Simulation summary

DFT-r2SCAN run on defect chalcopyrite ZnGa2Se4 finished: mean Bader atomic volume of zinc = 14.8 Å^3, mean Bader atomic volume of gallium = 14.6 Å^3, mean Bader atomic volume of selenium = 31.4 Å^3
DFT-r2SCAN run on V2Rh5Ge (space group Pbam) finished: mean Bader atomic volume of vanadium = 9.3 Å^3, mean Bader atomic volume of rhodium = 15.6 Å^3, mean Bader atomic volume of germanium = 12.3 Å^3
r2SCAN+rVV10 run on C20H16N2 (space group P21) finished: mean Bader atomic volume of carbon = 11.1 Å^3, mean Bader atomic volume of hydrogen = 6.7 Å^3, mean Bader atomic volume of nitrogen = 11.0 Å^3
DFT-r2SCAN run on SrCaTi2O6 (space group Pmc21) finished: mean Bader atomic volume of strontium = 15.2 Å^3, mean Bader atomic volume of calcium = 11.6 Å^3, mean Bader atomic volume of titanium = 6.7 Å^3, mean Bader atomic volume of oxygen = 12.6 Å^3
r2SCAN+rVV10 run on C6H16CaN14O10 (space group P-1) finished: mean Bader atomic volume of calcium = 12.1 Å^3, mean Bader atomic volume of carbon = 6.2 Å^3, mean Bader atomic volume of oxygen = 18.9 Å^3, mean Bader atomic volume of nitrogen = 14.0 Å^3, mean Bader atomic volume of hydrogen = 1.9 Å^3
DFT-r2SCAN run on NpSiH (space group Cmcm) finished: mean Bader atomic volume of neptunium = 20.1 Å^3, mean Bader atomic volume of silicon = 20.2 Å^3, mean Bader atomic volume of hydrogen = 6.0 Å^3
DFT-r2SCAN run on LiPaIr (space group P4/nmm) finished: mean Bader atomic volume of lithium = 3.7 Å^3, mean Bader atomic volume of protactinium = 22.1 Å^3, mean Bader atomic volume of iridium = 32.2 Å^3
DFT-r2SCAN run on CuNi4S8 (space group F-43m) finished: mean Bader atomic volume of copper = 13.4 Å^3, mean Bader atomic volume of nickel = 9.1 Å^3, mean Bader atomic volume of sulfur = 20.3 Å^3
DFT-r2SCAN run on Mn3CoRu2As3 (space group Amm2) finished: mean Bader atomic volume of manganese = 11.0 Å^3, mean Bader atomic volume of cobalt = 11.8 Å^3, mean Bader atomic volume of ruthenium = 16.4 Å^3, mean Bader atomic volume of arsenic = 16.7 Å^3
r2SCAN+rVV10 run on orthorhombic CuSe finished: mean Bader atomic volume of copper = 14.6 Å^3, mean Bader atomic volume of selenium = 24.6 Å^3
r2SCAN+U run on Fr3CrF7 (space group Pbam) finished: mean Bader atomic volume of francium = 38.7 Å^3, mean Bader atomic volume of chromium = 6.3 Å^3, mean Bader atomic volume of fluorine = 15.6 Å^3
DFT-r2SCAN run on Fe5Zn3 (space group Pmm2) finished: mean Bader atomic volume of iron = 12.3 Å^3, mean Bader atomic volume of zinc = 12.9 Å^3
DFT-r2SCAN run on Ag12InAl3 (space group P4/mmm) finished: mean Bader atomic volume of silver = 18.2 Å^3, mean Bader atomic volume of indium = 18.2 Å^3, mean Bader atomic volume of aluminum = 12.0 Å^3
DFT-r2SCAN run on Mg3In4Bi (space group C2/m) finished: mean Bader atomic volume of magnesium = 8.9 Å^3, mean Bader atomic volume of indium = 32.0 Å^3, mean Bader atomic volume of bismuth = 42.4 Å^3
DFT-r2SCAN run on Ir3Zn (space group Imm2) finished: mean Bader atomic volume of iridium = 15.5 Å^3, mean Bader atomic volume of zinc = 9.7 Å^3
DFT-r2SCAN run on Y2MnPt9 (space group P4/mmm) finished: mean Bader atomic volume of yttrium = 12.0 Å^3, mean Bader atomic volume of manganese = 9.8 Å^3, mean Bader atomic volume of platinum = 18.2 Å^3
DFT-r2SCAN run on Pd4As (space group P-42_1c) finished: mean Bader atomic volume of palladium = 16.0 Å^3, mean Bader atomic volume of arsenic = 13.3 Å^3
DFT-r2SCAN run on SrMgAu4Zn2 (space group R-3m) finished: mean Bader atomic volume of strontium = 19.2 Å^3, mean Bader atomic volume of magnesium = 5.4 Å^3, mean Bader atomic volume of gold = 26.5 Å^3, mean Bader atomic volume of zinc = 14.3 Å^3
r2SCAN+rVV10 run on C13H16ClN5O3PtS (space group P-1) finished: mean Bader atomic volume of platinum = 24.1 Å^3, mean Bader atomic volume of carbon = 10.3 Å^3, mean Bader atomic volume of oxygen = 16.3 Å^3, mean Bader atomic volume of nitrogen = 10.1 Å^3, mean Bader atomic volume of hydrogen = 5.6 Å^3, mean Bader atomic volume of sulfur = 24.8 Å^3
DFT-r2SCAN run on CdIn2TiO6 (space group R3) finished: mean Bader atomic volume of cadmium = 14.4 Å^3, mean Bader atomic volume of indium = 11.9 Å^3, mean Bader atomic volume of titanium = 7.1 Å^3, mean Bader atomic volume of oxygen = 13.0 Å^3
r2SCAN+rVV10 run on Ba6Bi2IBr3 (space group C2/m) finished: mean Bader atomic volume of barium = 31.6 Å^3, mean Bader atomic volume of bismuth = 59.6 Å^3, mean Bader atomic volume of iodine = 51.6 Å^3, mean Bader atomic volume of bromine = 41.8 Å^3
DFT-r2SCAN run on Y2TiS5 (space group Pnma) finished: mean Bader atomic volume of yttrium = 14.0 Å^3, mean Bader atomic volume of titanium = 9.2 Å^3, mean Bader atomic volume of sulfur = 23.5 Å^3
r2SCAN+U run on V3O5F (space group Pmn21) finished: mean Bader atomic volume of vanadium = 7.2 Å^3, mean Bader atomic volume of oxygen = 11.8 Å^3, mean Bader atomic volume of fluorine = 11.5 Å^3
r2SCAN+rVV10 run on Cs2MnS2 (space group Ibam) finished: mean Bader atomic volume of cesium = 38.0 Å^3, mean Bader atomic volume of manganese = 12.9 Å^3, mean Bader atomic volume of sulfur = 35.1 Å^3
DFT-r2SCAN run on KTlTeO3 (space group P-3) finished: mean Bader atomic volume of potassium = 19.1 Å^3, mean Bader atomic volume of thallium = 29.8 Å^3, mean Bader atomic volume of tellurium = 22.7 Å^3, mean Bader atomic volume of oxygen = 17.6 Å^3
DFT-r2SCAN run on Ti3In2Ga (space group Cmmm) finished: mean Bader atomic volume of titanium = 13.3 Å^3, mean Bader atomic volume of indium = 23.4 Å^3, mean Bader atomic volume of gallium = 20.7 Å^3
DFT-r2SCAN run on HfPtSi (space group Pnma) finished: mean Bader atomic volume of hafnium = 13.2 Å^3, mean Bader atomic volume of platinum = 20.8 Å^3, mean Bader atomic volume of silicon = 14.0 Å^3
r2SCAN+rVV10 run on MgAlC (space group R-3m) finished: mean Bader atomic volume of magnesium = 14.1 Å^3, mean Bader atomic volume of aluminum = 4.2 Å^3, mean Bader atomic volume of carbon = 22.6 Å^3
r2SCAN+rVV10 run on TmTe3 (space group Cmcm) finished: mean Bader atomic volume of thulium = 16.3 Å^3, mean Bader atomic volume of tellurium = 33.6 Å^3
r2SCAN+rVV10 run on C17H19MnO2 (space group P-1) finished: mean Bader atomic volume of manganese = 9.4 Å^3, mean Bader atomic volume of hydrogen = 6.6 Å^3, mean Bader atomic volume of carbon = 9.1 Å^3, mean Bader atomic volume of oxygen = 19.7 Å^3
DFT-r2SCAN run on Ca2CoIr3 (space group R-3m) finished: mean Bader atomic volume of calcium = 12.1 Å^3, mean Bader atomic volume of cobalt = 13.6 Å^3, mean Bader atomic volume of iridium = 21.8 Å^3
r2SCAN+rVV10 run on HgCdSe2 (space group Cm) finished: mean Bader atomic volume of mercury = 27.1 Å^3, mean Bader atomic volume of cadmium = 22.2 Å^3, mean Bader atomic volume of selenium = 32.7 Å^3